Crystal  Symmetry  Method  Result
Ba5 N6 Ti2  P1̄  r2SCAN  volume of the unit cell (Z = 2) 522.6 Å³; volume per atom 20.10 Å³
Ni2NbAl  Fm-3m  rev-vdW-DF2  unit cell volume (Z = 4) 212.2 Å³; volume per atom 13.26 Å³
B1 N5 Sc4  P2₁  r2SCAN  unit-cell volume (Z = 8) 863.2 Å³; volume per atom 10.79 Å³
Br2 Cl1 H1 Rb4  P2/m  r2SCAN+rVV10  unit cell volume (Z = 1) 286.9 Å³
Mn2Fe  C2/c  r2SCAN  volume of the conventional unit cell (12 atoms) 155.3 Å³
NaBeAs  P63/mmc  r2SCAN  cell volume V (Z = 2) 112.0 Å³
ordered Hf₀.₅Ti₀.₅O₂  P4̄2₁m  PET-MAD-S 1.6 (machine-learned potential)  unit cell volume (12 atoms) 137.5 Å³
Ba1 Mg1 Si1  Pnma  revM06  unit cell volume 331.5 Å³; number of formula units Z 4
calcite-type AlBO₃  R3̄c  r2SCAN  cell volume (hexagonal axes, Z = 6) 237.0 Å³; volume per atom 7.900 Å³
Al1 Pd6 Te1  P4/mmm  HSE06  unit cell volume (8 atoms) 123.9 Å³
Au9 Ba1 Sr2  R3̄m  r2SCAN  unit cell volume (hexagonal axes) 810.0 Å³; number of atoms in the cell 36
Ag2 Cd1 S1 Se1 Sn1 Te2  Cm  PBEsol  unit-cell volume (Z = 2) 462.4 Å³
Cu1 Ni1  C2/m  PBEsol  cell volume 43.02 Å³; number of formula units Z 2; volume per atom 10.75 Å³
Rb2TeOF4  Cmcm  r2SCAN  conventional cell volume 615.0 Å³; number of formula units Z 4
N-phase NaNbO₃  -  WC  conventional cell volume (hexagonal axes) 360.6 Å³; number of formula units Z 6; volume per atom 12.02 Å³
Au1 In1 Te3 Zr1  Cmcm  r2SCAN  volume of the conventional unit cell (Z = 4) 689.1 Å³
PbTiCSn  P3m1  PW91  volume of the unit cell (4 atoms) 86.98 Å³
ScZr3S  Pm-3m  PBEsol  unit-cell volume 112.4 Å³; number of formula units Z 1
As1 Bi1 O4  Cmmm  PBEsol  conventional cell volume 154.0 Å³; number of atoms in the cell 12
Ag2 Br1 I1  C2/m  SevenNet-l3i5 (machine-learned potential)  unit cell volume 656.8 Å³; number of formula units Z 6
Cd1 Ge1 O3  C2/c  r2SCAN  unit cell volume 520.8 Å³; number of atoms in the cell 40; volume per atom 13.02 Å³
Ge1 S3 Se1 Sn1  Ima2  SevenNet-0 (machine-learned potential)  unit cell volume (24 atoms) 562.9 Å³; volume per atom 23.45 Å³
TaVO5  P2/m  MACE-MPA-0 (machine-learned potential)  conventional cell volume (Z = 2) 167.5 Å³
Al4 Pd2 Sc1  Pnma  r2SCAN  cell volume V 463.7 Å³; number of atoms in the cell 28
ordered In₀.₅Ga₀.₅N  P4̄m2  PW91  volume of the conventional unit cell 55.20 Å³; number of atoms in the cell 4
Al1 As2 Ga3 N2  P3m1  r2SCAN+SOC  unit cell volume 130.7 Å³; number of formula units Z 1
C5 Ge3 Si2  R3m  SevenNet-0 (machine-learned potential)  volume of the unit cell (hexagonal axes) 350.5 Å³; number of formula units Z 3
Al1 Ga4 N4 Sb1  R3m  HSE12s  unit cell volume (hexagonal axes) 422.0 Å³; number of atoms in the cell 30; volume per atom 14.07 Å³
Pd1 Pt3 Sc4  R3̄m  r2SCAN  unit-cell volume (hexagonal axes) 427.4 Å³; number of formula units Z 3
K2 Pt1 S2  Immm  r2SCAN+rVV10  unit-cell volume (10 atoms) 235.8 Å³; volume per atom 23.58 Å³
C2 Cr1 Nb1  Pmm2  HSE06  unit cell volume 38.81 Å³; number of atoms in the cell 4
Ir2 Ni1 Sn4  R3̄m  r2SCAN  unit cell volume (hexagonal axes) 413.9 Å³; number of formula units Z 3